Simulation summary

With DFT-r2SCAN, we obtain for ScHf2Fe4Ge4 in #71 a resistivity times mean free path along worst axis of 34.6 ×10⁻¹⁶ Ω m².
With DFT-r2SCAN, we obtain for LuZn3 in Pnma a mean Bader basin volume (Lu) of 15.6 Å³ and a mean Bader basin volume (Zn) of 17.7 Å³.
With DFT-PBEsol, we obtain for BeS in #216 (cell parameters taken from BeSe) a mean electronic relative permittivity of 5.165, a long-wavelength refractive index (mean over directions) of 2.273 and a birefringence (extraordinary less ordinary index) of 0.000.
With r2SCAN+rVV10, we obtain for ReTe2 in P-1 a shear modulus of 30.2 GPa, a Young's modulus of 73.7 GPa, a Poisson ratio of 0.22, a density of 9.47 g/cm³, a hydrostatic bulk modulus of 31.0 GPa and a universal anisotropy index of 5.6. In experiments on ReTe2 (orthorhombic, Pbca), the density is 9.712 g/cm³ (calculated from lattice constants).
Calculations on Rb2LiInH6 in #225 with DFT (LDA) (remark: doubtful: it includes the strain energy of another functional's geometry) yield an energy of formation of -0.27 eV/atom.
Calculations on a 3C-Ag (110) contact on rhombohedral BaSiF6 (11-20) with r2SCAN+rVV10 with HSE06 band edges (remark: this method failed a lab check: a barrier's change between two metals on one substrate) yield an electron barrier of 3.74 eV and a hole barrier of 6.58 eV.
Calculations on ScMnSi in P4/nmm with MACE-MPA-0 (machine-learned potential) yield a shear modulus (Hill average) of 59.23 GPa, a Young's modulus (Hill average) of 148.3 GPa, an elastic constant C11 of 143.9 GPa, an elastic constant C12 of 86.03 GPa, an elastic constant C13 of 66.67 GPa and an elastic constant C33 of 169.4 GPa.
Calculations on La12Fe6Bi in Im-3 with DFT-r2SCAN yield a states at the Fermi level of 0.82 per eV per atom.
Calculations on Sc3HfPd4 in R-3m with DFT-r2SCAN yield a field gradient Vzz (Hf) of 1.11 ×10²¹ V/m², a field gradient's asymmetry (Hf) of 0.00, a quadrupole coupling size (Hf) of 90.2 MHz and a highest NQR line (Hf) of 19.3 MHz.
Calculations on LaV2Si2C in #123 with PET-MAD-S 1.6 (machine-learned potential) yield an elastic constant C44 of 96.79 GPa, a Poisson's ratio (Hill average) of 0.212, a longitudinal speed of sound in a polycrystal of 6.720 km/s, a transverse speed of sound in a polycrystal of 4.062 km/s and an elastic Debye temperature of 537.9 K.
Calculations on NaCaLaF6 in #143 with DFT (LDA) yield a volume of 12.5 Å³/atom.
With DFT-r2SCAN, we obtain for Rh2Zn3 in #139 a bulk modulus of 167 GPa.
With DFT-HSE06, we obtain for KLi2SiF8 in P-1 a theoretical least direct gap of 4.41 eV.
With DFT-HSE06, we obtain for C8H12O4S in #4 a theoretical band gap of 5.29 eV.
Calculations on MgB2C2 in Pnnm (+5.4% shear strain between [010] and [001]) with r2SCAN+D3(BJ)-ATM (remark: without LO-TO splitting) yield a top optical phonon of 1173 cm-1.
Calculations on Lu_Ta in a-O71.43Ta28.57 with DFT-HSE06 (remark: this method failed its lab check; a learned potential made the glass) yield a standard deviation over sites of the transition level above valence band (-1/-2) of 0.46 eV and a standard deviation over sites of the transition level above valence band (0/-2) of 0.36 eV.
With r2SCAN+rVV10 and r2SCAN, we obtain for Th(SO4)(TeO3) in #14 an electron Frohlich coupling of 7.83 and a mean longitudinal polar phonon of 52 meV.
With r2SCAN + SOC, we obtain for Li(H2SeO3)(HSeO3) in #7 a valence spin splitting of 0.00 meV, a conduction spin splitting of 7 meV and a conduction spin splitting coefficient α of 0.09 eV Å.
With MACE-MPA-0 (machine-learned potential), we obtain for Gd2CN2O2 in #164 an energy of formation of -2.26 eV/atom.
With DFT-r2SCAN, we obtain for an isolated Sn solute atom in BaIr2Al9 in #191 (remark: it replaces Al) a heat of solution at saturation of 0.50 eV and a change of volume of 4.5 Å³ per solute atom.
With DFT-r2SCAN, we obtain for Cs6U5O12(AsO4)4 in #2 a distance to the next valence band of 0.06 eV.
Calculations on TiV2O7 in Pa-3 with r2SCAN+U+rVV10 yield a theoretical least direct gap of 2.52 eV.
Calculations on Li2PbGeS4 in #121 with DFT-r2SCAN yield a volume of 21.0 Å³/atom.
Calculations on the (01-13) surface of CaGa2Al2Ti5N10 in P3m1 with DFT-r2SCAN yield a surface energy of 1.78 J/m2.